Simulation summary

zircon-type ScAsO4 [I41/amd], Sc vacancy, in the growth that favours it most
functional: r2SCAN with HSE06 band edges
remark: further charges may be stable
formation energy with Fermi level at valence band top (charge +1): 5.90 eV
formation energy with Fermi level at valence band top (charge 0): 7.43 eV
formation energy with Fermi level at valence band top (charge -1): 8.58 eV
formation energy with Fermi level at valence band top (charge -2): 10.35 eV
formation energy with Fermi level at valence band top (charge -3): 12.36 eV

BeZn<sub>3</sub>S<sub>4</sub> [I-42m], Al replacing Zn (Al<sub>Zn</sub>), 4d (0, 0.5, 0.25), growth limit minimizing the defect's ΔH<sub>f</sub>
functional: r2SCAN with HSE06 band edges
remark: further charges may be stable
formation energy with Fermi level at valence band top (charge +1): -2.06 eV
formation energy with Fermi level at valence band top (charge -1): 5.09 eV
formation energy with Fermi level at valence band top (charge -3): 13.87 eV

Sn<sub>2</sub>TiO<sub>4</sub> [P4<sub>2</sub>/mbc], F replacing O (F<sub>O</sub>), Wyckoff site 8h, x = 0.1, y = 0.62, z = 0, growth conditions giving the lowest defect formation energy
functional: r2SCAN with HSE06 band edges
formation energy with Fermi level at valence band top (charge +1): -0.81 eV
formation energy with Fermi level at valence band top (charge 0): 0.59 eV

Bi<sub>4</sub>Se<sub>3</sub>S<sub>3</sub> [Pmc2<sub>1</sub>], Pb replacing Bi (Pb<sub>Bi</sub>), lattice site 2a (0 0.09 0), growth environment most favourable for its incorporation
functional: r2SCAN+rVV10 with HSE06 band edges
formation energy with Fermi level at valence band top (charge +1): 0.41 eV
formation energy with Fermi level at valence band top (charge -1): 0.98 eV

WCu<sub>2</sub>O<sub>4</sub> [P-1], interstitial O (O<sub>i</sub>), at the allowed chemical potentials that minimize its formation energy
functional: r2SCAN with HSE06 band edges
remark: further charges may be stable
formation energy with Fermi level at valence band top (charge -1): 2.04 eV
formation energy with Fermi level at valence band top (charge -2): 3.54 eV

Mg2Cd3TeS4 [I-4m2], F on S's site, site 4f at 0 0.5 0.64, in the growth that favours it most
functional: r2SCAN+rVV10 with HSE06 band edges
formation energy with Fermi level at valence band top (charge +1): 0.59 eV
formation energy with Fermi level at valence band top (charge 0): 2.25 eV
formation energy with Fermi level at valence band top (charge -1): 3.08 eV

ZnCdSe<sub>2</sub> [R3m], Al replacing Zn (Al<sub>Zn</sub>), at the allowed chemical potentials that minimize its formation energy
functional: r2SCAN+rVV10 with HSE06 band edges
formation energy with Fermi level at valence band top (charge +1): -1.18 eV
formation energy with Fermi level at valence band top (charge 0): 0.53 eV

NbAgRb<sub>2</sub>S<sub>4</sub> [Fddd], Sr replacing Ag (Sr<sub>Ag</sub>), at the allowed chemical potentials that minimize its formation energy
functional: r2SCAN+rVV10 with HSE06 band edges
remark: further charges may be stable
formation energy with Fermi level at valence band top (charge +1): 0.78 eV
formation energy with Fermi level at valence band top (charge 0): 3.04 eV
formation energy with Fermi level at valence band top (charge -1): 6.41 eV

AlYSr<sub>2</sub>Te<sub>5</sub> [Cmc2<sub>1</sub>], vacant Al site (Va<sub>Al</sub>), at the allowed chemical potentials that minimize its formation energy
functional: r2SCAN+rVV10 with HSE06 band edges
formation energy with Fermi level at valence band top (charge -3): 4.31 eV

TiZrCa<sub>2</sub>Si<sub>2</sub>O<sub>10</sub> [P-1], vacant Si site (Va<sub>Si</sub>), at the allowed chemical potentials that minimize its formation energy
functional: r2SCAN with HSE06 band edges
remark: further charges may be stable
formation energy with Fermi level at valence band top (charge -2): 10.12 eV
formation energy with Fermi level at valence band top (charge -3): 12.30 eV
formation energy with Fermi level at valence band top (charge -4): 14.84 eV

Ba<sub>5</sub>P<sub>2</sub>O<sub>2</sub> [Ima2], vacant P site (Va<sub>P</sub>), at the allowed chemical potentials that minimize its formation energy
functional: r2SCAN+rVV10 with HSE06 band edges
remark: further charges may be stable
formation energy with Fermi level at valence band top (charge +2): -2.29 eV
formation energy with Fermi level at valence band top (charge +1): -1.33 eV
formation energy with Fermi level at valence band top (charge 0): 0.19 eV
formation energy with Fermi level at valence band top (charge -1): 2.13 eV

In<sub>2</sub>AsP [I-42d], vacant P site (Va<sub>P</sub>), at the allowed chemical potentials that minimize its formation energy
functional: r2SCAN+rVV10 with HSE06 band edges
remark: further charges may be stable
formation energy with Fermi level at valence band top (charge +3): 1.40 eV
formation energy with Fermi level at valence band top (charge +2): 1.49 eV
formation energy with Fermi level at valence band top (charge +1): 1.25 eV
formation energy with Fermi level at valence band top (charge 0): 2.00 eV
formation energy with Fermi level at valence band top (charge -1): 2.62 eV
formation energy with Fermi level at valence band top (charge -2): 4.16 eV

MgBa<sub>2</sub>As<sub>2</sub> [Cmc2<sub>1</sub>], interstitial Ba (Ba<sub>i</sub>), at the allowed chemical potentials that minimize its formation energy
functional: r2SCAN+rVV10 with HSE06 band edges
remark: further charges may be stable
formation energy with Fermi level at valence band top (charge +2): -0.28 eV
formation energy with Fermi level at valence band top (charge +1): 0.97 eV

Zn<sub>2</sub>La<sub>2</sub>O<sub>5</sub> [Pnma], interstitial O (O<sub>i</sub>), at the allowed chemical potentials that minimize its formation energy
functional: r2SCAN with HSE06 band edges
remark: further charges may be stable
formation energy with Fermi level at valence band top (charge 0): 2.01 eV
formation energy with Fermi level at valence band top (charge -1): 2.20 eV
formation energy with Fermi level at valence band top (charge -2): 2.41 eV

As<sub>2</sub>Se<sub>2</sub>S [C2/m], antisite S on the Se sublattice (S<sub>Se</sub>), 4i site, fractional coordinates 0.27, 0, 0.33, growth regime where this defect forms most readily
functional: r2SCAN+rVV10 with HSE06 band edges
formation energy with Fermi level at valence band top (charge +2): 0.70 eV
formation energy with Fermi level at valence band top (charge 0): 0.10 eV
formation energy with Fermi level at valence band top (charge -1): 1.22 eV
formation energy with Fermi level at valence band top (charge -2): 1.62 eV

GaMgF<sub>5</sub> [C222<sub>1</sub>], S replacing F (S<sub>F</sub>), lattice site 4a (0.66 0 0), growth environment most favourable for its incorporation
functional: r2SCAN with HSE06 band edges
remark: further charges may be stable
formation energy with Fermi level at valence band top (charge +3): -5.68 eV
formation energy with Fermi level at valence band top (charge +2): -3.70 eV
formation energy with Fermi level at valence band top (charge +1): -1.30 eV
formation energy with Fermi level at valence band top (charge 0): 2.24 eV
formation energy with Fermi level at valence band top (charge -1): 7.54 eV

wolframite InTaO4 [P2/c], Ta vacancy, in the growth that favours it most
functional: r2SCAN with HSE06 band edges
remark: further charges may be stable
formation energy with Fermi level at valence band top (charge -3): 15.54 eV
formation energy with Fermi level at valence band top (charge -4): 18.10 eV
formation energy with Fermi level at valence band top (charge -5): 21.13 eV

Cd<sub>2</sub>HgMgS<sub>4</sub> [I-42m], Li replacing Mg (Li<sub>Mg</sub>), at the allowed chemical potentials that minimize its formation energy
functional: r2SCAN+rVV10 with HSE06 band edges
formation energy with Fermi level at valence band top (charge +1): 0.22 eV
formation energy with Fermi level at valence band top (charge -1): 1.47 eV

BaAs<sub>2</sub>O<sub>6</sub> [C2/c], vacant O site (Va<sub>O</sub>), 8f site at (0.18, 0.38, 0.04), most favorable growth conditions for the defect
functional: r2SCAN with HSE06 band edges
remark: further charges may be stable
formation energy with Fermi level at valence band top (charge +2): -3.01 eV
formation energy with Fermi level at valence band top (charge +1): -0.44 eV
formation energy with Fermi level at valence band top (charge 0): 1.53 eV

CuLaSe<sub>2</sub> [P2<sub>1</sub>/c], Br replacing Se (Br<sub>Se</sub>), 4e site, x = 0.41, y = 0.11, z = 0.72, in the growth limit that most favours the defect
functional: r2SCAN with HSE06 band edges
remark: further charges may be stable
formation energy with Fermi level at valence band top (charge +1): 0.03 eV
formation energy with Fermi level at valence band top (charge 0): 1.74 eV
formation energy with Fermi level at valence band top (charge -1): 3.69 eV

PdGeO<sub>4</sub> [C2/m], antisite Ge on the Pd sublattice (Ge<sub>Pd</sub>), assuming phase equilibrium with the bulk decomposition products
functional: r2SCAN+rVV10 with HSE06 band edges
formation energy with Fermi level at valence band top (charge +1): 0.49 eV
formation energy with Fermi level at valence band top (charge 0): 0.54 eV

magnesium pyrosulfate [P-1], Li replacing Mg (Li<sub>Mg</sub>), lattice site 1a (0 0 0), growth environment most favourable for its incorporation
functional: r2SCAN with HSE06 band edges
remark: further charges may be stable
formation energy with Fermi level at valence band top (charge 0): 0.85 eV
formation energy with Fermi level at valence band top (charge -1): 2.94 eV

P<sub>4</sub>ON<sub>6</sub> [Pnnm], Cu interstitial (Cu<sub>i</sub>), assuming phase equilibrium with the bulk decomposition products
functional: r2SCAN with HSE06 band edges
remark: further charges may be stable
formation energy with Fermi level at valence band top (charge 0): 4.43 eV
formation energy with Fermi level at valence band top (charge -1): 6.95 eV

AlZn<sub>2</sub>CuSe<sub>4</sub> [I-42m], F replacing Se (F<sub>Se</sub>), at the allowed chemical potentials that minimize its formation energy
functional: r2SCAN with HSE06 band edges
formation energy with Fermi level at valence band top (charge +1): 1.09 eV
formation energy with Fermi level at valence band top (charge 0): 3.17 eV
formation energy with Fermi level at valence band top (charge -1): 4.38 eV